DFT results

Compound; Space group; System; Theory; Remark; Result
GeSb2Se4; -; sheet, two layers, turned 180°, Se over Sb; rev-vdW-DF2; doubtful; bilayer binding energy 0.340 J/m²
K3BaSe2Cl; P4/mmm; -; GGA-PBEsol; doubtful; static dielectric constant κ 10